Computed values

magnesium cyanamide (space group P6$_{3}$/mmc, #194), free holes / HSE06 with spin–orbit coupling / absolute Seebeck coefficient S(T = 300 K) at doping level N = 1e+18 cm⁻³: 642 μV K⁻¹ / absolute Seebeck coefficient S(T = 300 K) at doping level N = 1e+19 cm⁻³: 445 μV K⁻¹ / absolute Seebeck coefficient S(T = 300 K) at doping level N = 1e+20 cm⁻³: 251 μV K⁻¹ / absolute Seebeck coefficient S(T = 300 K) at doping level N = 1e+21 cm⁻³: 96 μV K⁻¹
Zn2Ni3O8 (space group C2/m), electrons / HSE06 with spin–orbit coupling / absolute Seebeck coefficient S(T = 300 K) at doping level N = 1e+18 cm⁻³: -611 μV K⁻¹ / absolute Seebeck coefficient S(T = 300 K) at doping level N = 1e+19 cm⁻³: -414 μV K⁻¹ / absolute Seebeck coefficient S(T = 300 K) at doping level N = 1e+20 cm⁻³: -231 μV K⁻¹ / absolute Seebeck coefficient S(T = 300 K) at doping level N = 1e+21 cm⁻³: -108 μV K⁻¹
double perovskite lanthanum zinc titanate, negative charge carriers (e⁻) / HSE06 with spin–orbit coupling / absolute Seebeck coefficient S(T = 300 K) at doping level N = 1e+18 cm⁻³: -679 μV K⁻¹ / absolute Seebeck coefficient S(T = 300 K) at doping level N = 1e+19 cm⁻³: -480 μV K⁻¹ / absolute Seebeck coefficient S(T = 300 K) at doping level N = 1e+20 cm⁻³: -286 μV K⁻¹ / absolute Seebeck coefficient S(T = 300 K) at doping level N = 1e+21 cm⁻³: -114 μV K⁻¹
BaPd(IO$_{3}$)$_{4}$ (space group P1, #1), negative charge carriers (e⁻) / HSE06 with spin–orbit coupling / absolute Seebeck coefficient S(T = 300 K) at doping level N = 1e+18 cm⁻³: -663 μV K⁻¹ / absolute Seebeck coefficient S(T = 300 K) at doping level N = 1e+19 cm⁻³: -465 μV K⁻¹ / absolute Seebeck coefficient S(T = 300 K) at doping level N = 1e+20 cm⁻³: -272 μV K⁻¹ / absolute Seebeck coefficient S(T = 300 K) at doping level N = 1e+21 cm⁻³: -108 μV K⁻¹